Computed values

Compound  Symmetry  Method  Result
KZr₂Te₄  R3̄m, No. 166  r²SCAN+rVV10  unit cell volume (hexagonal axes, 21 atoms) 648.3 Å³
Ti₅CuAl₄  P4/mmm, No. 123  r2SCAN meta-GGA  volume of the conventional unit cell 156.5 Å³; number of formula units Z 1
Nb₂OsIrSn₂  R3m, No. 160  r2SCAN meta-GGA  unit cell volume (hexagonal axes, Z = 3) 360.0 Å³; volume per atom 20.00 Å³
GaAlP₂  P3m1, No. 156  DFT-LDA  unit-cell volume (4 atoms) 79.22 Å³; volume per atom 19.81 Å³
L10 AuCu  P4/mmm  r2SCAN meta-GGA  unit-cell volume (Z = 1) 29.11 Å³
KCuTe  P63/mmc  HSE06 hybrid DFT  cell volume 175.9 Å³; number of atoms in the cell 6
LiI  P63mc  HSE06 hybrid DFT  unit cell volume (Z = 2) 131.3 Å³; volume per atom 32.84 Å³
ZnGeP₂  C222, No. 21  HSE06 hybrid DFT  conventional cell volume (8 atoms) 160.5 Å³
Rb2InLuS4  P2/m  DFT (PBEsol)  unit-cell volume (8 atoms) 201.2 Å³
Rb₅NaSe₃  Amm2, No. 38  r²SCAN+rVV10  unit cell volume (Z = 2) 624.1 Å³
InSb-I  -  DFT-LDA  unit cell volume 270.4 Å³; number of atoms in the cell 8
SO₂  Aea2, No. 41  DFT-LDA  unit-cell volume (12 atoms) 159.2 Å³
MAX-phase Mo₂GaC  -  MS1  volume of the conventional unit cell (8 atoms) 105.4 Å³
W₃Mo₂  Fmmm, No. 69  DFT (PBEsol)  unit cell volume 311.3 Å³; number of formula units Z 4
Hf₂BCl₂  R3̄m, No. 166  r²SCAN+rVV10  unit cell volume (hexagonal axes) 278.6 Å³; number of formula units Z 3; volume per atom 18.57 Å³
HgInBr  F4̄3m, No. 216  HSE06 hybrid DFT  unit cell volume (Z = 4) 443.2 Å³; volume per atom 36.93 Å³